DFT results

At the r2SCAN+rVV10 level, melt-quenched amorphous Ge₃₈Se₃₇Sb₂₅ (remark: a learned potential made the glass; this method failed its lab check; its conductivities tend to be low) shows an Allen-Feldman thermal conductivity at 600 K of 0.183 W/m-K.

According to r2SCAN+rVV10, melt-quenched amorphous Si₀.₁₉C₀.₄₂H₀.₃₉ (1.984 g/cc) (remark: a learned potential made the glass; this method failed its lab check; its conductivities tend to be low) has an Allen-Feldman thermal conductivity at 600 K of 0.818 W/m-K.

According to r2SCAN+rVV10, melt-quenched amorphous Ta₂O₅-TiO₂-ZrO₂ (molar ratio 57.5:29.9:12.6) (remark: a learned potential made the glass; this method failed its lab check; its conductivities tend to be low) has an Allen-Feldman thermal conductivity at 100 K of 0.358 W/m-K, an Allen-Feldman thermal conductivity at 150 K of 0.490 W/m-K, an Allen-Feldman thermal conductivity at 200 K of 0.588 W/m-K, an Allen-Feldman thermal conductivity at 250 K of 0.662 W/m-K, an Allen-Feldman thermal conductivity at 400 K of 0.788 W/m-K and an Allen-Feldman thermal conductivity at 500 K of 0.831 W/m-K.